DFT results

Crystal; Space group; Case; Theory; Remark; Theoretical smallest valence-to-conduction band gap at the same k-point [eV]
(010) Sn₂CaS₅ surface; P1̄; 12.8 Å thick; PBEsol; -; 0.966
Na₆OTe₂; P3̄m1; -; evGW0@r²SCAN; -; 3.019
Al₅ScN₆; P4̄m2; (110) in-plane biaxial strain of +0.8%; GW (G₀W₀@r²SCAN); -; 4.217
HgZn3S3Te; P3m1; -; SCAN; doubtful: the gap is so narrow that the bands may be crossed or inverted; 0.123
SnSiO4; Cmmm; -3% biaxial strain in the (001) plane; HSE06; -; 4.672
Ac₃KCs₂Te₆; C2/m; -; HSE06; -; 2.811
TlCs₂Cl₅; I4mm; uniaxially strained by +1.5% along [110]; WC; -; 2.579
TaLaBa₂O₆; P2₁/c; -; HSE06; -; 5.202